Calculated properties

Crystal & Space group & Functional & Result \\
\hline
ferroelectric Sn2P2S6 & - & DFT-r2SCAN & fixed-lattice el-ph contribution to dE_g/dT at 300 K -0.88 meV/K; band gap ZPR at fixed lattice parameters -165 meV; constant-volume vibrational band-gap renormalisation at 300 K -363 meV \\
Y3CuGeSe7 & No. 173 & DFT-r2SCAN & dE_g/dT at 300 K -0.68 meV/K; zero-point renormalization of the band gap -104 meV; band-gap renormalisation ΔEg at T = 300 K -249 meV; change in band gap from 0 to 300 K -145 meV; orientationally averaged clamped-ion permittivity 8.40 \\
Ca5Al2Sb6 & No. 55 & DFT-r2SCAN & dE_g/dT at 300 K -0.16 meV/K; zero-point renormalization of the band gap -42 meV; band-gap renormalisation ΔEg at T = 300 K -69 meV; change in band gap from 0 to 300 K -27 meV; orientationally averaged clamped-ion permittivity 11.80 \\
ordered CdTe0.75S0.25 & No. 25 & DFT-r2SCAN & implicit (volume expansion) part of the temperature derivative of the energy gap at 300 K 0.02 meV/K; zero-point lattice expansion (ZPLE) contribution to the band gap ZPR -4 meV; lattice-expansion term of the band-gap renormalisation at 300 K 4 meV \\
luzonite Ga0.75Al0.25As & No. 215 & DFT-r2SCAN & implicit (volume expansion) part of the temperature derivative of the energy gap at 300 K -0.12 meV/K; zero-point lattice expansion (ZPLE) contribution to the band gap ZPR -31 meV; lattice-expansion term of the band-gap renormalisation at 300 K -48 meV \\
chalcopyrite BeGeAs2 & - & DFT-r2SCAN & dE_g/dT at 300 K -0.27 meV/K; zero-point renormalization of the band gap -53 meV; band-gap renormalisation ΔEg at T = 300 K -108 meV; change in band gap from 0 to 300 K -55 meV; orientationally averaged clamped-ion permittivity 11.10 \\
BaGa2Se4 & No. 66 & DFT-r2SCAN & fixed-lattice el-ph contribution to dE_g/dT at 300 K -0.54 meV/K; band gap ZPR at fixed lattice parameters -101 meV; constant-volume vibrational band-gap renormalisation at 300 K -216 meV \\
tetragonal YOF & P4/nmm & DFT-r2SCAN & implicit (volume expansion) part of the temperature derivative of the energy gap at 300 K -0.18 meV/K; zero-point lattice expansion (ZPLE) contribution to the band gap ZPR -35 meV; lattice-expansion term of the band-gap renormalisation at 300 K -71 meV \\